Simulation summary

crystal & space group & functional & result \\
\hline
CsTcH2F8 & P-1, No. 2 & r2SCAN shifted to the HSE06 gap & refractive index at 589 nm (at 30° from b) 1.50; refractive index at 589 nm (at 30° from c) 1.57; refractive index at 589 nm (at 26° from a) 1.60 \\
KScCrBr6 & C2/c, No. 15 & r2SCAN+U+rVV10 shifted to the HSE06 gap & refractive index at 589 nm (at 34° from c) 1.80; refractive index at 589 nm (at 37° from a) 1.86; refractive index at 589 nm (along b) 1.88 \\